DFT results

At the PBEsol level, SnSrS$_{2}$ (No. 6) shows an average distance from the Sn site to its 3 nearest neighbors of 2.729 Å.